r2SCAN predicts that Na2BaRuF8 [P2/m] has a nearest neighbours (Ru–F) of 1.89 Å, a nearest neighbours (Na–F) of 2.28 Å and a nearest neighbours (Ba–F) of 2.55 Å.
r2SCAN gives Ti3NbAu2C2 [P3m1] a nearest neighbours (Ti–C) of 2.11 Å, a nearest neighbours (Nb–C) of 2.18 Å and a nearest neighbours (Ti–Au) of 2.84 Å.
r2SCAN predicts that Ga5MgNi6 [Cmmm] has a nearest neighbours (Ni–Ga) of 2.44 Å and a nearest neighbours (Mg–Ni) of 2.56 Å.
r2SCAN predicts that Bi2F8Pb [C2/m] has a nearest neighbours (Bi–F) of 2.32 Å and a nearest neighbours (Pb–F) of 2.57 Å.
r2SCAN+U predicts that O5PW [C2/c] has a nearest neighbours (P–O) of 1.53 Å and a nearest neighbours (W–O) of 1.89 Å.
r2SCAN gives Li2Sc2TiS6 [C2/m] a nearest neighbours (Ti–S) of 2.44 Å, a nearest neighbours (Sc–S) of 2.55 Å and a nearest neighbours (Li–S) of 2.60 Å.
r2SCAN+U gives Sr3TiMo2O9 [C2] a nearest neighbours (Ti–O) of 1.92 Å, a nearest neighbours (Mo–O) of 1.97 Å and a nearest neighbours (Sr–O) of 2.76 Å.
r2SCAN gives In3Pd5 [Cmmm] a nearest neighbours (Pd–In) of 2.69 Å and a nearest neighbours (Pd–Pd) of 2.83 Å.
r2SCAN+rVV10 gives Cs2DyLuS4 [P-3m1] a nearest neighbours (Lu–S) of 2.72 Å, a nearest neighbours (Dy–S) of 2.75 Å and a nearest neighbours (Cs–S) of 3.44 Å.
r2SCAN predicts that MgSn4V [I4/mcm] has a nearest neighbours (Mg–V) of 2.90 Å and a nearest neighbours (V–Sn) of 2.91 Å.
r2SCAN+U predicts that FeO13Pb4Sb3 [R3m] has a nearest neighbours (Sb–O) of 1.95 Å, a nearest neighbours (Fe–O) of 2.03 Å and a nearest neighbours (Pb–O) of 2.27 Å.
r2SCAN+rVV10 gives CdCsI4K [P2_1/m] a nearest neighbours (Cd–I) of 2.77 Å, a nearest neighbours (K–I) of 3.48 Å and a nearest neighbours (Cs–I) of 3.73 Å.
r2SCAN predicts that AmKO4P [Pnma] has a nearest neighbours (P–O) of 1.54 Å, a nearest neighbours (Am–O) of 2.58 Å and a nearest neighbours (K–O) of 2.67 Å.
r2SCAN gives Be3(AsO4)2·2H2O [C2/c] a nearest neighbours (H–O) of 0.97 Å, a nearest neighbours (Be–O) of 1.59 Å and a nearest neighbours (As–O) of 1.67 Å.
r2SCAN gives Sc4NiPd [F-43m] a nearest neighbours (Sc–Ni) of 2.60 Å and a nearest neighbours (Sc–Pd) of 2.87 Å.
r2SCAN predicts that LaO6Ra2Ru [Fm-3m] has a nearest neighbours (Ru–O) of 1.96 Å, a nearest neighbours (La–O) of 2.36 Å and a nearest neighbours (Ra–O) of 3.06 Å.